According to MGGAC, UCoP2 in P4/nmm (+3% uniaxial strain along [001]) (remark: doubtful) has a density of states within about 0.2 eV of the Fermi level of 0.568 states/eV per atom, a spin polarisation near the Fermi level of 49.49 % and a largest spin moment on one atom of 2.049 μB.
According to r2SCAN+DMFT at 600 K, paramagnetic, with an assumed rate for phonons, BaPbMnReO6 in Imm2 (double counting: following, bands: r2scan, kelvin: 600) (remark: with mostly assumed scattering) has a resistivity at 600 K by DMFT of 449 μΩ cm and a Seebeck coefficient at 600 K by DMFT of -16 μV/K.
According to HSE06@PBE, the (11-20) surface of Cd2SSe in P3m1 (8.4 Å film) has a surface ionization energy of 6.58 eV.
At the r2SCAN level, Cs2MnRhH6 in P-3m1 shows an electrons per atom (filled shells, Cs 5p) of 6.0, a band centre from the Fermi level (filled shells, Cs 5p) of -10.71 eV, an electrons per atom (filled shells, Mn 3d) of 5.4, a band centre from the Fermi level (filled shells, Mn 3d) of -4.31 eV, an electrons per atom (filled shells, Rh 4d) of 8.4 and a band centre from the Fermi level (filled shells, Rh 4d) of -4.08 eV.